DFT results

With PBEsol, we obtain for CdAl4Sb4Te in R3m a unit cell volume (hexagonal axes) of 901.4 Å³, a number of formula units Z of 3 and a volume per atom of 30.05 Å³.